Computed values

Compound  Symmetry  System  Method  Remark  Result
hexagonal GdCuPb  P6_3mc, #186  -  r2SCAN  -  bulk modulus 75 GPa
orthorhombic Sr3Pd2Au2Si4  Immm, #71  -  r2SCAN  -  states at Fermi level with spin-orbit coupling 0.46 per eV per atom
CdI2-type germanium diiodide(10-10) surface  P-3m1, #164  outermost layer I, subsurface Ge  r²SCAN+rVV10  -  calculated gap at face 2.19 eV
monoclinic GaAlTe3  Cc, #9  electron carriers  r²SCAN + SOC  The undoped crystal's own electrons and holes change the coefficient by 10 μV/K or more up to 10¹⁸ per cm³ at 900 K, and the second set's often at heavier doping and lower temperature too. Those values hang on the gap, and on giving electrons and holes the same relaxation time. r2SCAN usually makes a gap too narrow. HSE06 gives these bands a gap of 1.23 eV  Seebeck coefficient at 300 K (doping 1e+18 per cm³) -383 μV/K; Seebeck coefficient at 300 K (doping 1e+19 per cm³) -194 μV/K; Seebeck coefficient at 300 K (doping 1e+20 per cm³) -65 μV/K; Seebeck coefficient at 300 K (doping 1e+21 per cm³) -29 μV/K
monoclinic TlNiTc2O8  C2/m, #12  -  r²SCAN+U  -  site moments (Ni) 1.62 μB; site moments (Tc) -0.18 μB
monoclinic C7H8S  P2_1/c, #14  -  r²SCAN+rVV10  -  elastic constant (C46) -0.3 GPa
monoclinic C2H4O2N2  P2_1/c, #14  -  r²SCAN+rVV10  -  mean phonon frequency (C) 914 cm-1; mean phonon frequency (H) 1674 cm-1; mean phonon frequency (O) 458 cm-1; mean phonon frequency (N) 752 cm-1
trigonal Hg3Cd3P2Cl6  P-3m1, #164  -  r²SCAN+rVV10  -  nearest neighbours (Hg–P) 2.41 Å; nearest neighbours (Cd–P) 2.51 Å; nearest neighbours (Cd–Cl) 2.58 Å
triclinic BaCo4InO7  P1, #1  -  r²SCAN+U shifted to the HSE06 gap  -  refractive index at 589 nm (at 41° from a) 2.02; refractive index at 589 nm (at 49° from b) 2.21; refractive index at 589 nm (at 36° from c) 2.30
MoPd3  I4/mmm  -  r2SCAN  -  states at the Fermi level per eV per atom of its element (Mo 4d) 1.64; states at the Fermi level per eV per atom of its element (Pd 4d) 0.25
rhombohedral NaDyS2  R-3m, #166  holes  r²SCAN + SOC  -  Seebeck coefficient at 900 K (doping 1e+18 per cm³) 765 μV/K; Seebeck coefficient at 900 K (doping 1e+19 per cm³) 567 μV/K; Seebeck coefficient at 900 K (doping 1e+20 per cm³) 372 μV/K; Seebeck coefficient at 900 K (doping 1e+21 per cm³) 190 μV/K
monoclinic Ba6Bi3P  P2_1/c, #14  -  HSE06  -  calculated band gap 0.97 eV
monoclinic YAg2Au8  C2/m, #12  -  r2SCAN  -  states at Fermi level with spin-orbit coupling 0.28 per eV per atom
orthorhombic Ti3Nb2Pt  Cmmm, #65  -  r2SCAN  -  states at the Fermi level 1.06 per eV per atom
cubic boron antimonide  F-43m, #216  -  HSE06 with spin-orbit coupling where it matters, averaged at 300 K, over all directions  -  mean hole mass in HSE06 0.32 mₑ
monoclinic Sn3Se2S2  C2/m, #12  at T = 300 K  r²SCAN+rVV10  -  frequency below which heat is carried (50%) 34 cm-1; frequency below which heat is carried (90%) 117 cm-1